- intermetallic YCuZn2 (Cmcm): r²SCAN reflectance (450 nm) 59 %, reflectance (550 nm) 55 %, reflectance (633 nm) 57 %, reflectance (650 nm) 57 %
- intermetallic AgZn15 (P-6m2): r²SCAN reflectance (450 nm) 83 %, reflectance (550 nm) 78 %, reflectance (633 nm) 75 %, reflectance (650 nm) 75 %